Formula, Space group, System, Method, Result
Ta2MoN3, R32, "+2% uniaxial strain along [0001], other dimensions held", AM05, density of states within about 0.2 eV of the Fermi level 0.404 states/eV per atom
Ge2Si, I4/mmm, started as MoSi2 type, r²SCAN-L, density of states within about 0.2 eV of the Fermi level 0.453 states/eV per atom; mean Fermi velocity 9.995 10⁵ m/s; energy relative to the I4/mmm structure 46.77 meV/atom
niobium indium gallium carbide (Nb4InGaC2), P-6m2, -, DFT-HSE06, density of states within about 0.2 eV of the Fermi level 0.322 states/eV per atom
iridium rhodium zinc silicide (IrRhZn4Si2), -, "(11-20) film, about 8 Å thick, with Ru for the outermost Ir", HISS, density of states within about 0.2 eV of the Fermi level 0.407 states/eV per atom
intermetallic YZn2Al2, I4/mmm, -, PBEsol+U+SOC, density of states within about 0.2 eV of the Fermi level 0.263 states/eV per atom
intermetallic Ag4Cu, I4/mmm, -, r²SCAN+SOC, density of states within about 0.2 eV of the Fermi level 0.263 states/eV per atom
intermetallic Ba4SrAu5(110) slab, P4/mmm, 8.3 Å film, DFT-PBEsol, density of states within about 0.2 eV of the Fermi level 0.839 states/eV per atom
intermetallic Zr2Zn3Al3, Pmmm, +0.75% biaxial strain in the (100) plane, GAM, "density of states within about 0.2 eV of the Fermi level 0.315 states/eV per atom; energy relative to the unstrained cell 1.050 meV/atom; mean in-plane stress, positive in tension 1.597 GPa"